DFT results

## LuNbOs2 in P4/mmm
r²SCAN results
450 nm reflectance: 57 %
550 nm reflectance: 56 %
633 nm reflectance: 56 %
650 nm reflectance: 56 %